First-principles data

crystal & symmetry & system & method & E$_{vac}$ − E$_{VBM}$ [eV] \\
\hline
In$_{2}$TeS$_{4}$(1 0 1) surface & I4/m & terminated by S over In, S and Te, from the bulk band edges & r²SCAN+rVV10 & 6.1 \\
ordered Cd$_{0.2}$Hg$_{0.6}$Zn$_{0.2}$Te(11$\bar{2}$0) surface & R3m & film thickness 9.1 Å & r²SCAN+D3(BJ) & 5.3 \\
Mg$_{6}$SnO$_{8}$(1 0 0) surface & Fm$\bar{3}$m & terminated by Mg$_{2}$SnO$_{4}$ over O, from the bulk band edges & r²SCAN & 5.9 \\
rhombohedral F$_{6}$RaSn (11$\bar{2}$0) & R$\bar{3}$ & d$_{slab}$ = 11.3 Å & r²SCAN & 9.6 \\